First-principles data

SiPb (space group I-4m2) was studied in SCAN, where its volume of the conventional unit cell equals 94.87 Å³ and its number of formula units Z equals 2. Within r2SCAN meta-GGA, PtCuZn4 (space group C2/m) is found to have a conventional cell volume of 162.6 Å³ and a number of formula units Z of 2.